| Formula | Space group | System | Theory | Remark | Result |
|---|---|---|---|---|---|
| Ba₃Pd₃Sn₂ | Pnma | - | DFT (r2SCAN) | - | D(EF) 0.47 per eV per atom |
| Ruddlesden-Popper Ba2SnO4 | I4/mmm | - | DFT (r2SCAN) | - | hole Fröhlich polaron binding energy 237 meV; electron Fröhlich polaron binding energy 106 meV |
| Cd4Te3Se | P-43m | Cd vacancy | r2SCAN+rVV10 with HSE06 band edges | - | zero-phonon line for electron capture in charge state -1 0.76 eV; structural relaxation energy after a defect of charge -1 captures an electron 0.35 eV; average phonon energy ⟨ħω⟩ for electron trapping at a defect of charge -1 11 meV; lower bound to the Huang-Rhys S factor for electron capture at a centre in charge state -1 31.6; classical barrier height Eb for radiationless electron capture at defect charge -1 0.12 eV; vertical emission energy for radiative electron capture by the -1 state 0.41 eV |
| CaZnSbH | P3m1 | - | MS0 | - | theoretical band gap 1.04 eV |
| YRu₂SiP | I4mm | on the lattice of YFe2SiP | MACE-MPA-0 (machine-learned potential) | - | lowest optical phonon frequency at Γ (imaginary shown as negative) 159.5 cm-1 |
| triclinic Ca₅(AsO₄)₃F apatite | - | - | r2SCAN shifted to the HSE06 gap | - | E_onset (direct absorption, α = 1/μm) 6.48 eV; theoretical absorption onset relative to the band gap 0.25 eV; E_onset (direct absorption, α = 10/μm) 7.03 eV; optical absorption coefficient for vertical transitions at a wavelength of 589 nm 0.00 per μm; theoretical maximum power conversion efficiency of a 0.5 μm thick solar cell from direct absorption 0.0 % |
| Ni3As | Cmcm | - | DFT (r2SCAN) | - | real part of the dielectric function at 633 nm -6.0; optical dielectric constant (imaginary part, 633 nm) 19 |
| Cs₂UI₂Cl₄ | I4/mmm | - | r2SCAN+U | - | m(U) 1.86 μB |
| glassy Nb₂O₅–La₂O₃ (67 mol% Nb₂O₅, 33 mol% La₂O₃) | - | - | r2SCAN+rVV10 | a learned potential made the glass; this method failed its lab check; its conductivities tend to be low | vibrational thermal conductivity at 600 K in the Allen–Feldman model 0.830 W m⁻¹ K⁻¹ |
| SrSeO4 | I41/amd | - | DFT (PBEsol) | - | lowest optical phonon frequency at Γ (imaginary shown as negative) 61.62 cm-1; average lattice thermal conductivity at 300 K 4.317 W m⁻¹ K⁻¹; phonon thermal conductivity κph in the plane normal to c at 300 K 3.216 W m⁻¹ K⁻¹; lattice thermal conductivity κL along c at 300 K 6.518 W m⁻¹ K⁻¹; isotropic average of the lattice thermal conductivity tensor at 300 K in the absence of isotopic disorder 4.347 W m⁻¹ K⁻¹ |
| Zr₂RuPtSb₂ | I4̄2d | electrons in the conduction band | r2SCAN + SOC | The undoped crystal's own electrons and holes change the coefficient by 10 μV/K or more up to 10¹⁸ per cm³ at 900 K, and the second set's often at heavier doping and lower temperature too. Those values hang on the gap, and on giving electrons and holes the same relaxation time. HSE06 gives these bands a gap of 1.59 eV | peak thermoelectric power factor per relaxation time at 300 K 10 ×10¹⁰ W/(m K² s); peak thermoelectric power factor per relaxation time at 600 K 30 ×10¹⁰ W/(m K² s); peak thermoelectric power factor per relaxation time at 900 K 46 ×10¹⁰ W/(m K² s) |
| Ba₃Be₂O₅ | P2₁/c | - | DFT (r2SCAN) | - | density-of-states mass of conduction electrons 0.60 mₑ; effective DOS Nc (T = 300 K) 1.2e+19 per cm³; energy of the next conduction band above the lowest one 0.35 eV; hole effective mass 2.2 mₑ; density of states effective mass of holes 2.5 mₑ; Nv at 300 K 1e+20 per cm³ |